DFT results

## CaGeNi$_4$P$_2$ (#123)
DFT-r2SCAN results
convex hull distance ΔE$_{hull}$: 57 meV per atom
cohesive energy: 4.56 eV atom⁻¹
electronic density of states at the Fermi level N(E$_F$): 0.55 per eV per atom
γ$_{bare}$: 10.32 mJ/(mol K²)
crystallographic density D$_x$: 6.18 g/cm³

## Au$_9$In$_4$ with 14 of 36 Au atoms replaced by Cu and 6 of 16 In atoms by Zn
DFT-r2SCAN results
excess volume relative to the pure elements: -4.93 %
formation energy: -0.150 eV/atom
energy relative to the lowest-energy decomposition products: 0.016 eV/atom